DFT results

BiTi8O7 (space group No. 65) | DFT-r2SCAN (remark: the magnetic order is undecided) | net magnetic moment: 0.00 μB per formula unit
Zn2SnGeN4 (space group No. 7) | DFT-r2SCAN | net magnetic moment: 0.00 μB per formula unit
K2La4O4Te3 (space group I4/mmm) | DFT-r2SCAN | net magnetic moment: 0.00 μB per formula unit
Cd4AlPTe4 (space group No. 143) | r²SCAN+rVV10 | net magnetic moment: 0.00 μB per formula unit
RuAuF6 (space group No. 148) | DFT-HSE06 | net magnetic moment: 3.00 μB per formula unit
Ca2IrO3 (space group No. 71) | DFT-r2SCAN | net magnetic moment: 0.57 μB per formula unit
LiFePdF6 (space group No. 163) | DFT-r2SCAN | net magnetic moment: 3.00 μB per formula unit
Nb5Fe4Si4 (space group I4/m) | DFT-PBE | net magnetic moment: 0.00 μB per formula unit
CsVF4 (space group No. 127) | r²SCAN+U (remark: the magnetic order is undecided) | net magnetic moment: 2.00 μB per formula unit
VWO5 (space group No. 2) | r²SCAN+U (remark: the magnetic order is undecided) | net magnetic moment: 1.00 μB per formula unit
MnAu3Cd (space group No. 11) | r²SCAN+rVV10 (remark: another spin order may be lower) | net magnetic moment: 4.36 μB per formula unit
BiSbSe3 (space group No. 160) | HSE06+D3 | net magnetic moment: 0.00 μB per formula unit